First-principles data

MACE-MPA-0 (machine-learned potential) predicts that AgGaO2 [I-42d] has a volume of the conventional unit cell (Z = 4) of 227.6 Å³. r²SCAN predicts that the Mg-Ni-Ga compound Mg3Ni2Ga2 [#57] has a volume of the conventional unit cell (Z = 4) of 455.3 Å³. HSE06 gives alpha-lithium aluminium hydride a volume of the conventional unit cell (24 atoms) of 270.7 Å³ and a volume per atom of 11.28 Å³. PBE+D3(BJ) gives InNbP2I2 [#10] a volume of the conventional unit cell of 155.2 Å³, a number of atoms in the cell of 6 and a volume per atom of 25.86 Å³. HSE06 predicts that the Y-Cu-Zn-Ag compound Y3CuZnAg [#139] has a volume of the conventional unit cell of 550.6 Å³, a number of formula units Z of 4 and a volume per atom of 22.94 Å³. PBEsol gives LuScMn4O8 [C2/m] (remark: not the ground state) a volume of the conventional unit cell of 332.6 Å³, a number of formula units Z of 2 and a volume per atom of 11.88 Å³. r2SCAN+rVV10 gives the magnesium indium chloride Mg3In2Cl8 [#12] a volume of the conventional unit cell of 698.4 Å³ and a number of formula units Z of 2. r²SCAN predicts that the cerium iron hydride Ce2Fe17H3 [#166] has a volume of the conventional unit cell (hexagonal axes) of 806.5 Å³ and a number of atoms in the cell of 66. PBEsol predicts that Ge2PbC2 [#12] has a volume of the conventional unit cell (Z = 4) of 309.7 Å³. PBEsol gives the gallium aluminum antimonide GaAl3Sb4 [#25] a volume of the conventional unit cell (8 atoms) of 222.7 Å³. r²SCAN predicts that the lithium silver boride Li2AgB [#164] has a volume of the conventional unit cell (8 atoms) of 111.4 Å³ and a volume per atom of 13.92 Å³. r2SCAN+rVV10 predicts that Y4AgTeSe2 [P2/m] has a volume of the conventional unit cell (Z = 1) of 204.5 Å³. r2SCAN+rVV10 gives Tl3IBr4 [Pmmn] a volume of the conventional unit cell (16 atoms) of 669.1 Å³. BLYP gives alpha-zinc molybdate a volume of the conventional unit cell (36 atoms) of 570.2 Å³. PBEsol predicts that CaAl2HfO6 [Imm2] has a volume of the conventional unit cell (Z = 2) of 197.4 Å³. PBEsol predicts that Cs2PdF3Br [#38] has a volume of the conventional unit cell of 360.2 Å³ and a number of formula units Z of 2. PBE gives the calcium iron boride CaFe2B2 [#139] a volume of the conventional unit cell (Z = 2) of 131.4 Å³ and a volume per atom of 13.14 Å³. r2SCAN+rVV10 gives Na5Nd4Si4O16F [#82] a volume of the conventional unit cell of 771.0 Å³, a number of formula units Z of 2 and a volume per atom of 12.85 Å³. r²SCAN gives α-CsCl [Pm-3m] a volume of the conventional unit cell of 71.42 Å³ and a number of formula units Z of 1. r2SCAN+rVV10 gives the Ba-Hg-Sn compound Ba4HgSn6 [#187] a volume of the conventional unit cell (Z = 1) of 396.1 Å³. PBE gives the sodium gold oxide Na3AuO [#221] a volume of the conventional unit cell of 98.39 Å³, a number of formula units Z of 1 and a volume per atom of 19.68 Å³. PBE gives Ni2In-type MnPtGa a volume of the conventional unit cell (Z = 2) of 90.42 Å³ and a volume per atom of 15.07 Å³. MACE-MPA-0 (machine-learned potential) gives NaCl-type yttrium arsenide a volume of the conventional unit cell (Z = 4) of 199.6 Å³. r2SCAN+rVV10 predicts that the silver vanadium selenide AgV2Se4 [#141] has a volume of the conventional unit cell (Z = 4) of 604.0 Å³ and a volume per atom of 21.57 Å³.